Q: What does r2SCAN+rVV10 give for Ta2MoS4Se2 (space group No. 187) ((0001)-plane biaxial strain: -1.5%)?
A: The strain normal to the (0001) plane is 0.491 %.

Q: What does r²SCAN give for YZrTiNi9 (space group No. 160) ((0001)-plane biaxial strain: +2%)?
A: The strain normal to the (0001) plane is -1.491 %.